Computed values

* NiAs-type PtBi [P63/mmc]: PBE volume of the unit cell (4 atoms) 94.32 Å³
* RbMo2Br7 [C2]: r2SCAN+rVV10 cell volume V (Z = 2) 574.0 Å³